Computed values

Calculations on GeSeS (space group Pmm2) (at 600 K) with r2SCAN+rVV10 yield an a-axis lattice thermal conductivity of a single 100 nm grain of 10 W/(m K), an intragrain lattice thermal conductivity along b for a grain size of 100 nm of 7.6 W/(m K) and a κL ∥ c (within one 100 nm grain) of 0.36 W/(m K).
With r2SCAN, we obtain for Ca6SeS5 (space group C2/m) (absolute temperature 600 K) an a-axis lattice thermal conductivity of a single 100 nm grain of 3.5 W/(m K), an intragrain lattice thermal conductivity along b for a grain size of 100 nm of 3.3 W/(m K) and a κL ∥ c (within one 100 nm grain) of 3.6 W/(m K).
Calculations on K2Pd(SO4)2 (space group P-1) (at 300 K) with r2SCAN yield an intragrain lattice thermal conductivity along b for a grain size of 100 nm of 0.93 W/(m K).
With r2SCAN+rVV10, we obtain for Ba2La2Se5 (space group Cmce) (absolute temperature 600 K) an a-axis lattice thermal conductivity of a single 100 nm grain of 0.67 W/(m K), an intragrain lattice thermal conductivity along b for a grain size of 100 nm of 0.63 W/(m K) and a κL ∥ c (within one 100 nm grain) of 0.72 W/(m K).
Calculations on holmium oxysulfate (space group C2/c) (absolute temperature 600 K) with r2SCAN yield an a-axis lattice thermal conductivity of a single 100 nm grain of 1.3 W/(m K), an intragrain lattice thermal conductivity along b for a grain size of 100 nm of 2.6 W/(m K) and a κL ∥ c (within one 100 nm grain) of 2.3 W/(m K).
Calculations on BaAl2P2 (space group P21/c) (at 600 K) with r2SCAN yield an a-axis lattice thermal conductivity of a single 100 nm grain of 0.98 W/(m K), an intragrain lattice thermal conductivity along b for a grain size of 100 nm of 1.3 W/(m K) and a κL ∥ c (within one 100 nm grain) of 1.4 W/(m K).
With r2SCAN+rVV10, we obtain for SrCaMgBi2 (space group Cmc21) (at 300 K) an a-axis lattice thermal conductivity of a single 100 nm grain of 1.5 W/(m K), an intragrain lattice thermal conductivity along b for a grain size of 100 nm of 0.91 W/(m K) and a κL ∥ c (within one 100 nm grain) of 0.80 W/(m K).
With r2SCAN+rVV10, we obtain for NaScCl4 (space group Pbcn) (absolute temperature 300 K) an a-axis lattice thermal conductivity of a single 100 nm grain of 0.73 W/(m K), an intragrain lattice thermal conductivity along b for a grain size of 100 nm of 0.71 W/(m K) and a κL ∥ c (within one 100 nm grain) of 1.1 W/(m K).